Simulation summary

1. RbInMo2O8 (rubidium indium molybdate) (space group No. 164): r2SCAN mean Bader charge (Rb) 0.90 e, mean Bader charge (In) 2.13 e, mean Bader charge (Mo) 2.74 e, mean Bader charge (O) -1.06 e
2. YB2C2 (space group No. 127): r2SCAN mean Bader charge (Y) 1.85 e, mean Bader charge (B) 1.72 e, mean Bader charge (C) -2.65 e
3. Y2GeSe (space group No. 141): r2SCAN+rVV10 mean Bader charge (Y) 1.75 e, mean Bader charge (Ge) -2.01 e, mean Bader charge (Se) -1.50 e
4. Ag2NiPdO4 (space group No. 10): r2SCAN+U mean Bader charge (Ag) 0.54 e, mean Bader charge (Ni) 1.34 e, mean Bader charge (Pd) 1.48 e, mean Bader charge (O) -0.97 e
5. Na5MnS4 (space group No. 59): r2SCAN mean Bader charge (Na) 0.84 e, mean Bader charge (Mn) 1.27 e, mean Bader charge (S) -1.37 e
6. CaMg3Pd (space group Cmmm): r2SCAN mean Bader charge (Ca) 1.30 e, mean Bader charge (Mg) 0.75 e, mean Bader charge (Pd) -3.55 e
7. InCrSe3 (space group No. 11): r2SCAN+rVV10 mean Bader charge (In) 1.17 e, mean Bader charge (Cr) 1.26 e, mean Bader charge (Se) -0.81 e
8. Zr2Pd3Pt3 (space group No. 47): r2SCAN mean Bader charge (Zr) 1.90 e, mean Bader charge (Pd) -0.43 e, mean Bader charge (Pt) -0.84 e
9. Ni4Sn (space group No. 74): r2SCAN mean Bader charge (Ni) -0.14 e, mean Bader charge (Sn) 0.55 e
10. Pd5Te7 (space group No. 12): r2SCAN mean Bader charge (Pd) -0.13 e, mean Bader charge (Te) 0.09 e
11. Sc6BiSb5 (space group C2/m): r2SCAN+rVV10 mean Bader charge (Sc) 1.57 e, mean Bader charge (Bi) -1.47 e, mean Bader charge (Sb) -1.60 e
12. K2CaMgF6 (space group No. 123): r2SCAN mean Bader charge (K) 0.90 e, mean Bader charge (Ca) 1.65 e, mean Bader charge (Mg) 1.79 e, mean Bader charge (F) -0.87 e
13. Pd3In (space group Pm-3m): r2SCAN mean Bader charge (Pd) -0.28 e, mean Bader charge (In) 0.85 e
14. Sc6PTe5 (space group C2/m): r2SCAN mean Bader charge (Sc) 1.54 e, mean Bader charge (P) -2.38 e, mean Bader charge (Te) -1.38 e
15. SrAu2SnGe (space group No. 129): r2SCAN mean Bader charge (Sr) 1.45 e, mean Bader charge (Au) -0.90 e, mean Bader charge (Sn) 0.24 e, mean Bader charge (Ge) 0.11 e
16. Na6HfO5 (space group No. 107): r2SCAN mean Bader charge (Na) 0.84 e, mean Bader charge (Hf) 2.55 e, mean Bader charge (O) -1.52 e
17. ordered SrMg0.5Zn0.5Cu (space group No. 72): r2SCAN mean Bader charge (Sr) 1.23 e, mean Bader charge (Mg) 1.30 e, mean Bader charge (Cu) -1.69 e, mean Bader charge (Zn) -0.38 e
18. Ca4Rh4Si3 (space group C2/c): r2SCAN mean Bader charge (Ca) 1.35 e, mean Bader charge (Rh) -1.34 e, mean Bader charge (Si) -0.02 e
19. Fe19Ge12 (space group C2): r2SCAN mean Bader charge (Fe) 0.19 e, mean Bader charge (Ge) -0.30 e
20. C15H12Br2N2 (space group No. 2): r2SCAN+rVV10 mean Bader charge (C) 0.11 e, mean Bader charge (H) 0.06 e, mean Bader charge (N) -1.11 e, mean Bader charge (Br) -0.10 e
21. Y2PdGe2 (space group No. 12): r2SCAN mean Bader charge (Y) 1.62 e, mean Bader charge (Pd) -1.01 e, mean Bader charge (Ge) -1.12 e
22. La2RhPd2 (space group No. 38): r2SCAN mean Bader charge (La) 1.44 e, mean Bader charge (Rh) -0.94 e, mean Bader charge (Pd) -0.98 e
23. ordered Hf0.25Ti0.75Ru (space group No. 47): r2SCAN mean Bader charge (Hf) 1.54 e, mean Bader charge (Ti) 1.45 e, mean Bader charge (Ru) -1.48 e
24. BaLaMnO4 (space group No. 62): r2SCAN+U mean Bader charge (Ba) 1.55 e, mean Bader charge (La) 2.11 e, mean Bader charge (Mn) 1.70 e, mean Bader charge (O) -1.34 e